DFT results

crystal; symmetry; method; remark; result
ZnCs2Ge3S8; P21/c; r²SCAN+rVV10; it relaxed far from the starting structure; "volume of the unit cell 1516 Å³; number of formula units Z 4"
Ta6CN2; P-31m; DFT (r2SCAN); -; "volume of the unit cell 121.0 Å³; number of formula units Z 1"
sodium niobium oxide NaNbO3; R3c; SCAN; -; volume of the unit cell (hexagonal axes, Z = 6) 363.1 Å³
Ca6ZrSe8; Fm-3m; DFT (r2SCAN); -; "volume of the unit cell (60 atoms) 1634 Å³; volume per atom 27.23 Å³"
Th2Co15Cu2; R-3m; DFT (PBE); -; "volume of the unit cell (hexagonal axes, 57 atoms) 745.0 Å³; volume per atom 13.07 Å³"
indium aluminum antimonide InAl4Sb5; I-4; DFT (r2SCAN); -; "volume of the unit cell 609.6 Å³; number of formula units Z 2"
alpha-Sr2VO4; I4/mmm; DFT (PBE); -; "volume of the unit cell 186.5 Å³; number of formula units Z 2"
Cu2ZnS3; P63/mmc; DFT (r2SCAN); -; volume of the unit cell (Z = 2) 211.2 Å³
lanthanum chromium nitride La2CrN3; Immm; r²SCAN+rVV10; -; volume of the unit cell (12 atoms) 181.9 Å³
XeCl2; I4/mmm; HSE06+D3; -; "volume of the unit cell (6 atoms) 305.9 Å³; volume per atom 50.98 Å³"
chromium fluoride Cr2F5; Cmmm; r²SCAN+U; -; volume of the unit cell (28 atoms) 989.2 Å³
ruthenium arsenide RuAs; Pnma; DFT (PBEsol); -; "volume of the unit cell (Z = 4) 119.1 Å³; volume per atom 14.89 Å³"
Sr-Pd-Cd compound SrPd2Cd2; I4/mmm; DFT (r2SCAN); -; volume of the unit cell (10 atoms) 227.8 Å³
rock-salt GaN; Fm-3m; MACE-MPA-0 (machine-learned potential); -; "volume of the unit cell 77.55 Å³; number of atoms in the cell 8; volume per atom 9.694 Å³"
NaOsO4; I41/a; DFT (r2SCAN); -; volume of the unit cell (Z = 4) 326.4 Å³
A-type Dy2O3; -; DFT (PBEsol); -; volume of the unit cell (Z = 1) 66.15 Å³
magnesium ruthenium boride MgRu2B2; P4/mbm; AM05; -; volume of the unit cell (10 atoms) 104.3 Å³
In2CdMg2SiO8; Cm; SevenNet-0 (machine-learned potential); -; volume of the unit cell (Z = 2) 348.1 Å³
lanthanum hafnium arsenide LaHfAs2; R-3m; DFT (PBEsol); -; "volume of the unit cell (hexagonal axes) 278.4 Å³; number of atoms in the cell 12; volume per atom 23.20 Å³"
Pt-Zn-Ga compound Pt2ZnGa2; P-3m1; HISS; -; volume of the unit cell (Z = 1) 80.39 Å³
molybdenum thallium telluride Mo3TlTe3; P63/m; DFT (PBE); -; volume of the unit cell (Z = 2) 379.1 Å³
copper scandium selenide CuScSe2; P3m1; DFT (r2SCAN); -; "volume of the unit cell 83.56 Å³; number of atoms in the cell 4; volume per atom 20.89 Å³"
CrS; P63/mmc; DFT (r2SCAN); -; "volume of the unit cell 63.88 Å³; number of atoms in the cell 4"
V-Fe-Zn compound V4Fe5Zn; P4/mmm; DFT (r2SCAN); -; "volume of the unit cell (10 atoms) 125.5 Å³; volume per atom 12.55 Å³"